{"formula": "Th5AsS4", "sg": "Immm", "xc": "r2SCAN", "⟨q_Bader⟩(Th) [e]": 1.76, "⟨q_Bader⟩(As) [e]": -1.90, "⟨q_Bader⟩(S) [e]": -1.72}
{"formula": "Mg2Rb2S3", "sg": "C2/m", "xc": "r2SCAN+rVV10", "minimum Mg–S interatomic distance [Å]": 2.36, "minimum Rb–S interatomic distance [Å]": 3.22}
{"formula": "Os3ScB2", "sg": "P6/mmm", "xc": "r2SCAN", "G [GPa]": 134, "E [GPa]": 348}
{"formula": "Ta4Fe5Zn", "sg": "P4/mmm", "xc": "r2SCAN", "mean atomic volume [Å³/atom]": 14}
{"formula": "NiMnSTe", "sg": "R3m", "case": "neutral Ni-on-S antisite, 28-atom supercell", "xc": "r2SCAN+rVV10", "electronic density of states near the Fermi level (within about 0.4 eV) [states/eV per atom]": 0.510, "spin polarization near the Fermi level [%]": 21.54, "total spin moment per cell [Bohr magnetons]": 26.41, "maximum local spin moment [Bohr magnetons]": 4.101}
{"formula": "AlZn4Au3Sr2", "sg": "P-4m2", "xc": "r2SCAN", "Sr 4d projected DOS at the Fermi level (states/eV per Sr atom)": 0.78, "Au 5d projected DOS at the Fermi level (states/eV per Au atom)": 0.070, "Zn 3d projected DOS at the Fermi level (states/eV per Zn atom)": 0.007, "Al 3p projected DOS at the Fermi level (states/eV per Al atom)": 0.66}
{"formula": "AlFeHf", "sg": "Amm2", "xc": "r2SCAN", "mean atomic volume [Å³/atom]": 16}
{"formula": "RbKLi2Te2", "sg": "P4mm", "xc": "r2SCAN+rVV10", "energy above the convex hull [meV per atom]": 4, "cohesive energy E_c [eV per atom]": 2.92, "crystal density [g/cc]": 3.55, "formation energy with SOC [eV per atom]": -1.246}
{"formula": "Cr3W4", "sg": "R-3m", "xc": "SevenNet-0 (machine-learned potential)", "second-order elastic constant C44 [GPa]": 38.43, "polycrystalline Poisson's ratio ν (Hill average)": 0.422, "longitudinal acoustic velocity (polycrystalline average) [km/s]": 4.816, "shear sound speed (polycrystalline) [km/s]": 1.768, "Θ_D (elastic) [K]": 244.8}
{"formula": "C20H20CoN2O8", "sg": "P-1", "xc": "r2SCAN+rVV10", "magnetic moment per atom [μB/atom]": 0.0}
{"formula": "I-42m Zr3GeO8(001) on Pbca HfO2(001)", "xc": "r2SCAN+rVV10", "work of separation per unit area [J/m^2]": 3.33, "shortest interfacial contact distance [Å]": 2.11, "interface dipole potential [eV]": -0.62}
{"formula": "Ga0.9Be0.1O1.05N0.26 deposited on GaN", "xc": "r2SCAN with hybrid band edges", "remark": "a learned potential made the glass; this method failed a lab check: barrier for electrons", "electron barrier height [eV]": 0.547}
{"formula": "GdBaLiO3", "sg": "Cmcm", "xc": "r2SCAN", "hole effective mass along the a axis [mₑ]": 2.3, "b-axis hole mass m_h,b [mₑ]": 2.8, "c-axis hole mass m_h,c [mₑ]": 7.6}
{"formula": "Pb2Hg3CdSi2P8", "sg": "C2", "xc": "PET-OMAD-S (machine-learned potential)", "mean atomic volume [Å³/atom]": 24}
{"formula": "Mg2C3", "sg": "C2/m", "case": "600 K", "xc": "r2SCAN", "single-grain lattice thermal conductivity κ_l (a axis, 100 nm grain) [W/m·K]": 5.8, "phonon thermal conductivity in the b direction inside one 100 nm grain [W/m·K]": 4.8, "single-grain lattice thermal conductivity κ_l (c axis, 100 nm grain) [W/m·K]": 5.5}
{"formula": "GaSc2Y", "sg": "Cmcm", "xc": "r2SCAN", "net magnetization [T]": 0.26, "spin polarization ratio at the Fermi level [%]": 24}